First-principles data

Formula  Space group  Functional  Volume [Å^3/atom]
IrRu3  Pm-3m  PET-OMat-S (machine-learned potential)  14.0